Computed values

* BaAg4Ga4 in I422: r2SCAN conventional cell volume (18 atoms) 392.2 Å³
* beta-quartz GeO2: AM05 unit-cell volume 149.3 Å³, number of formula units Z 3
* Rb2CO3 in P2_1/c: r2SCAN unit cell volume (24 atoms) 431.3 Å³
* corundum-type In2O3 in R-3c: MACE-MPA-0 (machine-learned potential) cell volume (hexagonal axes) 397.1 Å³, number of formula units Z 6, volume per atom 13.24 Å³
* Ca4Sb2S in I-42d: HSE06 cell volume (28 atoms) 795.2 Å³, volume per atom 28.40 Å³
* NiSn2 in Fm-3m: r2SCAN volume of the conventional unit cell 240.6 Å³, number of atoms in the cell 12, volume per atom 20.05 Å³
* L12 LuAl3 in Pm-3m: MACE-MPA-0 (machine-learned potential) unit cell volume 73.89 Å³, number of formula units Z 1
* BaPt2SnAs in P2_1/m: r2SCAN volume of the unit cell 228.6 Å³, number of formula units Z 2
* anti-K2NiF4-type Ca4Bi2O: HSE06 unit cell volume (Z = 2) 372.6 Å³, volume per atom 26.62 Å³
* InScN2 in Pna2_1: PBEsol conventional cell volume 235.2 Å³, number of formula units Z 4, volume per atom 14.70 Å³
* InGa3N4 in P-43m: GFN1-xTB (tight binding) cell volume V 110.5 Å³, number of formula units Z 1
* Ti5Ru4Zn in P4/mmm: r2SCAN unit cell volume (Z = 1) 145.6 Å³, volume per atom 14.56 Å³